Computed values

Crystal, Space group, Theory, Result
Heusler Co2MnSi, -, r²SCAN, conventional cell volume 173.9 Å³; number of formula units Z 4
orthorhombic GeO5Y2, "Pnma, #62", r²SCAN, conventional cell volume (Z = 4) 417.9 Å³
tetragonal BrSbSr2, "P4/mmm, #123", SOGGA, conventional cell volume 136.7 Å³; number of formula units Z 1
ZrSn2PtSe8, P2/m, PBE+D3(BJ), conventional cell volume 294.1 Å³; number of formula units Z 1
rhombohedral PtTe (platinum telluride), "R-3m, #166", optB88-vdW, conventional cell volume (hexagonal axes) 292.6 Å³; number of formula units Z 6
tetragonal In2ZnSnSe4 (indium zinc tin selenide), "I-42m, #121", HSE12, conventional cell volume 432.9 Å³; number of formula units Z 2; volume per atom 27.06 Å³
cubic BaLa2O4 (barium lanthanum oxide), "Fd-3m, #227", HSE, conventional cell volume (56 atoms) 1146 Å³; volume per atom 20.46 Å³
triclinic intermetallic LaFeSn2, "P-1, #2", r²SCAN, conventional cell volume 200.2 Å³; number of atoms in the cell 8
monoclinic Li2NiO8P2Sn, "P2_1/m, #11", r2SCAN+U, conventional cell volume (28 atoms) 333.5 Å³; volume per atom 11.91 Å³
orthorhombic TaSi (tantalum silicide), "Cmcm, #63", MS-B86bl, conventional cell volume 121.0 Å³; number of atoms in the cell 8; volume per atom 15.12 Å³
monoclinic WAs2 (tungsten arsenide), "C2/m, #12", GGA-PBE, conventional cell volume 208.1 Å³; number of formula units Z 4
rhombohedral Li2TaVO6 (lithium tantalum vanadium oxide), "R3, #146", GGA-PBE, "conventional cell volume (hexagonal axes, Z = 3) 309.7 Å³"
monoclinic Sc5S6 (scandium sulfide), "C2/m, #12", r²SCAN, conventional cell volume (Z = 2) 418.9 Å³
monoclinic CGe3PbSi2Sn, "Cm, #8", r²SCAN, conventional cell volume 353.0 Å³; number of formula units Z 2
tetragonal As2Ba2MnO2Zn2, "I4/mmm, #139", r2SCAN+rVV10, conventional cell volume (18 atoms) 341.6 Å³; volume per atom 18.98 Å³
hexagonal intermetallic HgCu5, "P-62m, #189", PET-MAD-S 1.6 (machine-learned potential), conventional cell volume 78.73 Å³; number of formula units Z 1; volume per atom 13.12 Å³